Simulation summary

compound, space group, method, upper limit of the energy barrier to polarisation reversal [meV atom⁻¹], upper bound on the polar well depth [meV atom⁻¹], intrinsic coercive field E_c (upper bound) [MV/cm], energy difference ΔE (non-polar reference minus polar structure) [meV atom⁻¹]
La4VOSe6, No. 186, r2SCAN, 141, 141, 126, 141
gamma-Cd(OH)2, -, r2SCAN, 364, 74.2, 349, 74.2